Simulation summary

crystal & space group & method & result \\
\hline
InNb₃(PO₄)₆ & R3 & r2SCAN meta-GGA & electric field gradient Vzz at In 1.05 ×10²¹ V/m²; asymmetry parameter η of the In EFG tensor 0.00; absolute value of eQV_zz/h at the indium nucleus 19.6 MHz; highest nuclear quadrupole resonance frequency of indium 3.27 MHz \\
CaYIr4 & F-43m & r2SCAN meta-GGA & electric field gradient Vzz at Ca 0.00 ×10²¹ V/m²; electric field gradient Vzz at Y 0.00 ×10²¹ V/m² \\